Computed values

magnesium tungsten oxide (No. 141) was studied in r2SCAN, where its cell volume (24 atoms) equals 304.3 Å³.